Computed values

[mBJ] zinc telluride (ZnTe) (F-43m, no. 216): calculated difference between the lowest direct gap and the fundamental band gap in mBJ = 0.00 eV